Simulation summary

Compound; Space group; Functional; Net magnetic moment [μB/formula unit]
Sn₆TiW; C2/m; DFT-PBE; 0.49